SrAlH5 in No. 57, n-type carriers
functional: r2SCAN with spin–orbit coupling
Seebeck coefficient at 300 K (doping 1e+18 per cm³): -466 μV/K
Seebeck coefficient at 300 K (doping 1e+19 per cm³): -272 μV/K
Seebeck coefficient at 300 K (doping 1e+20 per cm³): -103 μV/K

Bi5Fe2O12 in No. 12
functional: r2SCAN+U
remark: the magnetic order is undecided
largest atomic moment: 3.93 μB
magnetisation: 0.41 T
size of the spin polarisation at Fermi level: 96 %
lead of parallel spins over the best other order: 0.0 meV per magnetic atom

Ba4AsPO in Cmcm
functional: r2SCAN with spin–orbit coupling
remark: The undoped crystal's own electrons and holes change the coefficient by 10 μV/K or more up to 10¹⁸ per cm³ at 900 K, and the second set's often at heavier doping and lower temperature too. Those values hang on the gap, and on giving electrons and holes the same relaxation time. r2SCAN usually makes a gap too narrow. HSE06 gives these bands a gap of 1.19 eV
undoped conductivity over relaxation time (a, 600 K): 0.00073 ×10¹⁸ per Ω m s
undoped conductivity over relaxation time (a, 900 K): 0.029 ×10¹⁸ per Ω m s
undoped conductivity over relaxation time (b, 600 K): 0.00020 ×10¹⁸ per Ω m s
undoped conductivity over relaxation time (b, 900 K): 0.0080 ×10¹⁸ per Ω m s
undoped conductivity over relaxation time (c, 600 K): 0.00073 ×10¹⁸ per Ω m s
undoped conductivity over relaxation time (c, 900 K): 0.029 ×10¹⁸ per Ω m s

NbGa2 in No. 65
functional: DFT (r2SCAN)
volume: 16.1 Å³/atom